First-principles data

Compound & Method & Remark & Result \\
\hline
BeTe(110)/InGaAs$_2$(112) [zincblende (110)] & r2SCAN+rVV10 with dielectric-dependent hybrid r2SCAN band edges & not checked against measurements & hole barrier from BeTe into InGaAs$_2$ -0.57 eV; electron barrier from InGaAs$_2$ into BeTe 1.57 eV \\
P2/c ScNbO4(010) on Cmc21 Ge2ON2(010) & r2SCAN+rVV10 with HSE06 band edges & - & hole barrier from ScNbO$_4$ into Ge$_2$ON$_2$ -1.24 eV; electron barrier from Ge$_2$ON$_2$ into ScNbO$_4$ -0.563 eV \\
Ar(111)/AlN(10$\bar{1}$0), fit 4 & r2SCAN+rVV10 with HSE06 band edges & - & hole barrier from Ar into AlN -4.42 eV; electron barrier from AlN into Ar 0.349 eV \\
LaFeO$_3$(100)/orthorhombic BaTiO$_3$(010) & r2SCAN+rVV10 with HSE06 band edges & - & hole barrier from LaFeO$_3$ into BaTiO$_3$ 0.74 eV; electron barrier from BaTiO$_3$ into LaFeO$_3$ 0.89 eV \\